{"formula": "monoclinic Sr2Cu2HfSe5", "sg": "C2/m", "xc": "DFT (r2SCAN)", "magnetic moment [μB/formula unit]": 0.00}
{"formula": "Ni5Al4As", "sg": "P4/mmm", "xc": "DFT (r2SCAN)", "magnetic moment [μB/formula unit]": 0.00}
{"formula": "orthorhombic TiOI", "sg": "Pmmn", "xc": "r2SCAN+U+rVV10", "remark": "the magnetic order is undecided", "magnetic moment [μB/formula unit]": 1.00}
{"formula": "tetragonal Tl2TeI2Cl4", "sg": "I4/m", "xc": "DFT (r2SCAN)", "magnetic moment [μB/formula unit]": 0.00}